Crystal, Space group, Theory, Magnetic moment [μB per formula unit]
monoclinic Rb2Y2PuS6, C2/m, r2SCAN+rVV10, 0.00
InNbS2, P-6m2, r2SCAN+rVV10, 0.00